(010) Ag2CdSiS3Se surface in Cm, monoclinic, thickness t = 7.8 Å by MACE-MPA-0+D3(BJ) (machine-learned potential) → γ_surf 0.56 J m⁻²
YAgAuSi2 in I-4m2 by r2SCAN → DOS at the Fermi level 0.20 per eV per atom
HfNbC2 in P-6m2, hexagonal by PBEsol+DMFT → highest long-lived on-site d-electron moment in the paramagnetic (PM) phase 0.027 μ_B, instantaneous d-shell moment (maximum over sites) 1.659 μ_B, ratio of the quasiparticle effective mass to the band mass 1.046
Rh3Pt5 in I4/mmm, Zn substituting for Pt (next to 8 Pt and 4 Rh), 20% Zn by r2SCAN → DOS within ~0.4 eV of E_F 1.031 states/eV per atom
DyRh2Ge2 in I4/mmm by r2SCAN → Rh–Ge nearest-neighbor distance 2.44 Å, Dy–Ge nearest-neighbor distance 3.16 Å
ordered Ba0.5Sr0.5SeO4 in R-3, rhombohedral, N replacing O (N_O) (4-fold site), with 12.5% nitrogen by HSE06 (remark: doubtful) → computed widest gap in the density of states around E_F 2.620 eV
Sr2LaZn9 in R-3m, rhombohedral by r2SCAN → R(450 nm) 59 %, R(550 nm) 68 %, R(633 nm) 73 %, R(650 nm) 74 %
Rb2NaAl6F21 in C2 by r2SCAN → formation energy per atom -3.74 eV atom⁻¹
ordered Mg0.75Zn0.25O in Pm-3m, cubic by r2SCAN (remark: without LO-TO splitting) → ω_max(Γ) 534 cm⁻¹
Ba2LaNbO6 in I4/m, tetragonal, +0.8% strain applied along the [100] axis by revM11 → computed smallest valence-to-conduction band gap at the same k-point 10.30 eV
(011) BaGe5 surface in Imma, orthorhombic, Ge termination above Ge and Ge by r2SCAN → γ_surf 0.63 J m⁻²
Li2SrI4 in C2/m, monoclinic by r2SCAN+rVV10 → electron mass parallel to the b-axis 0.40 m_0, electron effective mass at 13° from the a axis 0.65 m_0, electron effective mass m_e* at 13° from the (001) normal 3.2 m_0
Mg2ZrIn4Sn in I4/mmm, tetragonal by r2SCAN (remark: metallic, and in good metals electrons carry most of the heat) → Pugh's ratio B/G 2.59, longitudinal speed of sound 3.84 km s⁻¹, shear-wave speed c_s 1.94 km s⁻¹, Debye velocity 2.17 km s⁻¹, Debye temperature θ_D 227 K, minimum lattice thermal conductivity κ_min 0.53 W/(m·K)
(10-10) Sr5Nb4O15 surface in P-3c1, trigonal, O termination above Sr2NbO2 by r2SCAN → filled surface-state level above E_v 0.18 eV, half the trace of the surface stress tensor (tensile positive) -0.2 N/m
Zn2TaN3 in Cmc21 by r2SCAN+rVV10 → calculated density 7.83 g/cc, E_compound − E_competing phases -99 meV per atom, cohesive energy E_c 5.04 eV atom⁻¹
Ag2CdSiTeS3 in Cm by r2SCAN → large-polaron binding energy for holes 30 meV, large-polaron binding energy for electrons 14 meV
ordered Mg0.5Zn0.5F2 in Pnc2, orthorhombic by r2SCAN (remark: signs depend on the cell's orientation) → e15 -0.08 C m⁻², e24 0.16 C m⁻², e31 -0.08 C m⁻², e32 0.07 C m⁻², e33 -0.06 C m⁻²
SiAsS in P-1, triclinic by r2SCANh → atomic volume 24.7 Å^3/atom
Be4SO3 in Amm2, orthorhombic, -1% biaxial strain parallel to (001) by r2SCAN → computed band gap 3.45 eV
Li4MoO5 in P-1, at 300 K by r2SCAN → lattice thermal conductivity κ_L in the a direction 3.0 W/(m·K), lattice contribution to the b-axis thermal conductivity 2.5 W/(m·K), κ_ph ∥ c 2.5 W/(m·K)
(11-21) Zr3Co2CuAl3 surface in P-62m, hexagonal, CuAl termination above Zr by r2SCAN → WF 4.38 eV
Na2ZrCl6 in R-3 by HSE06+D3 (remark: without LO-TO splitting) → ω_max(Γ) 320 cm⁻¹
PbCl4 in C2/c by r2SCAN+rVV10 → electric field gradient V_zz at Pb -2.47 ×10²¹ V/m², η of the EFG at Pb 0.27
ZnGa2TeSe3 in P1, triclinic by r2SCAN+rVV10 → centroid of the Zn-projected phonon DOS 143 cm⁻¹, centroid of the Ga-projected phonon DOS 174 cm⁻¹, centroid of the Te-projected phonon DOS 117 cm⁻¹, centroid of the Se-projected phonon DOS 152 cm⁻¹